Simulation summary

compound & symmetry & method & result \\
\hline
Y$_{2}$CI$_{2}$ & R$\bar{3}$m, no. 166 & rev-vdW-DF2 & volume of the unit cell (hexagonal axes, Z = 3) 399.6 Å³; volume per atom 26.64 Å³ \\
YbSr$_{2}$Si$_{3}$O$_{9}$ & C2/c, no. 15 & r²SCAN & volume of the unit cell (60 atoms) 865.2 Å³ \\
Sb$_{3}$SeS$_{3}$ & P$\bar{1}$, no. 2 & r²SCAN+rVV10 & volume of the unit cell 387.1 Å³; number of atoms in the cell 14 \\
Al$_{2}$Li$_{3}$H$_{9}$ & P6$_{3}$/m, no. 176 & r²SCAN+rVV10 & volume of the unit cell 376.0 Å³; number of atoms in the cell 28 \\
WV$_{2}$O$_{8}$ & Cm, no. 8 & GGA-PBEsol & volume of the unit cell 281.7 Å³; number of atoms in the cell 22 \\
PtPdGe4 & P4/mmm & AM05 & volume of the unit cell (Z = 1) 107.7 Å³; volume per atom 17.94 Å³ \\
Pd3S4 & R-3m & vdW-DF-cx & volume of the unit cell (hexagonal axes) 354.1 Å³; number of formula units Z 3; volume per atom 16.86 Å³ \\
Li2RhF & R-3m & GGA-PBEsol & volume of the unit cell (hexagonal axes, Z = 3) 124.7 Å³ \\
Pt$_{4}$Mo & R$\bar{3}$m, no. 166 & HSE & volume of the unit cell (hexagonal axes, 15 atoms) 226.6 Å³; volume per atom 15.11 Å³ \\
Al$_{4}$BSb$_{5}$ & I$\bar{4}$m2, no. 119 & PET-OMAD-S (machine-learned potential) & volume of the unit cell 532.9 Å³; number of formula units Z 2 \\
Ti$_{3}$Mn$_{5}$Ca$_{8}$O$_{23}$ & Pmm2, no. 25 & r²SCAN+U & volume of the unit cell (39 atoms) 440.7 Å³ \\
Ir$_{3}$Fe$_{5}$ & Cmmm, no. 65 & r²SCAN & volume of the unit cell (16 atoms) 211.2 Å³; volume per atom 13.20 Å³ \\
Be$_{2}$KBr$_{3}$Cl$_{2}$ & C2, no. 5 & r²SCAN+rVV10 & volume of the unit cell (16 atoms) 399.0 Å³; volume per atom 24.94 Å³ \\
Cd$_{4}$Te$_{3}$Se & Pmm2, no. 25 & r²SCAN+rVV10 & volume of the unit cell 263.6 Å³; number of formula units Z 1; volume per atom 32.95 Å³ \\
In$_{15}$RuSb$_{8}$P$_{8}$ & C2, no. 5 & r²SCAN+rVV10 & volume of the unit cell 1862 Å³; number of atoms in the cell 64 \\
RuBi$_{2}$ScO$_{6}$ & R3, no. 146 & GGA-PBE & volume of the unit cell (hexagonal axes, Z = 3) 402.5 Å³ \\